r²SCAN+rVV10 predicts that rock-salt CdS (Fm-3m) has a mass density of 6.00 g cm⁻³, a formation energy with respect to competing phases of 38 meV atom⁻¹ and a cohesion energy of 2.95 eV/atom. Measurements on CdS (P63mc) find a cohesive energy of 131.6 kcal/mol. Measurements on CdS (greenockite, hexagonal, P63mc) find a density of 4.82 g/cm³.
r2SCAN meta-GGA predicts that Li2ZnB2O5 (P1, no. 1) has a mass density of 3.09 g cm⁻³, a formation energy with respect to competing phases of 34 meV atom⁻¹ and a cohesion energy of 5.46 eV/atom.
r²SCAN+U gives Na2FeAuF6 (I4/mmm, no. 139) a mass density of 4.20 g cm⁻³ and a formation energy with respect to competing phases of 318 meV atom⁻¹.
r2SCAN meta-GGA predicts that CsFe(CO3)2 (P-3, no. 147) has a mass density of 3.44 g cm⁻³ and a cohesion energy of 5.37 eV/atom.
r2SCAN meta-GGA predicts that Ta3Al2 (P4/mbm, no. 127) has a mass density of 11.83 g cm⁻³, a cohesion energy of 6.49 eV/atom and a density of states at the Fermi level of 0.276 per eV per atom.
DFT (PBE) predicts that α-potassium tetrabromozincate (P2_1/m, no. 11) has a mass density of 3.06 g cm⁻³, a formation energy with respect to competing phases of -24 meV atom⁻¹ and a cohesion energy of 2.62 eV/atom.
DFT (PBE) predicts that moissanite-6H (silicon carbide) has a mass density of 3.175 g cm⁻³, a mean nearest-neighbor separation of 1.894 angstrom, an a of 3.094 angstrom, a unit-cell edge length c of 15.18 angstrom and a shortest interatomic distance involving Si of 1.893 angstrom. In experiments on it, the density is 3.22 g/cm³ (6H, ceramic, 298 K, hot-pressed SiC-N grade, minor sintering additives, about 0.6 wt% O) and a = 3.082, c = 15.112 Å (6H).
r2SCAN meta-GGA predicts that Ta2AuC (P63/mmc) has a mass density of 16.10 g cm⁻³, a formation energy with respect to competing phases of 33 meV atom⁻¹, a cohesion energy of 7.23 eV/atom and a density of states at the Fermi level of 0.48 per eV per atom.
r2SCAN meta-GGA predicts that potarite (PdHg) (P4/mmm) has a mass density of 14.57 g cm⁻³, a formation energy with respect to competing phases of -24 meV atom⁻¹, a cohesion energy of 2.51 eV/atom and a density of states at the Fermi level of 0.25 per eV per atom. When PdHg (P4/mmm) is measured, the density is 14.88 g/cm³ (potarite).
r²SCAN+U predicts that NiPdO(PO4) (C2/c, no. 15) has a mass density of 5.08 g cm⁻³.
r2SCAN meta-GGA predicts that K2Pd2Sn (Immm) has a mass density of 4.96 g cm⁻³, a formation energy with respect to competing phases of 98 meV atom⁻¹, a cohesion energy of 2.88 eV/atom and a density of states at the Fermi level of 0.49 per eV per atom.
r2SCAN meta-GGA gives CaFe2P2 (I4/mmm) (no spin) a mass density of 4.94 g cm⁻³, a cohesion energy of 4.37 eV/atom and a density of states at the Fermi level of 0.338 per eV per atom.
r²SCAN+U predicts that Gd3FeO6 (Cmc2_1, no. 36) has a mass density of 7.45 g cm⁻³ and a formation energy with respect to competing phases of 9 meV atom⁻¹.
DFT (PBEsol) gives ScCu2Si2 (I4/mmm) a mass density of 5.305 g cm⁻³, a mean nearest-neighbor separation of 2.421 angstrom, an a of 3.777 angstrom, a unit-cell edge length c of 10.01 angstrom and an average Cu-site bond length (4 nearest neighbors) of 2.333 angstrom.
r²SCAN+U gives β-iron(II) sulfate a mass density of 3.53 g cm⁻³ and a formation energy with respect to competing phases of -63 meV atom⁻¹. Measurements on FeSO4 (α, CrVO4 type, Cmcm) find a density of 3.65 g/cm³ (powder, X-ray density).
DFT (PBE) gives CsZnAlF6 (Imma, no. 74) a mass density of 4.12 g cm⁻³, a formation energy with respect to competing phases of -36 meV atom⁻¹ and a cohesion energy of 4.38 eV/atom.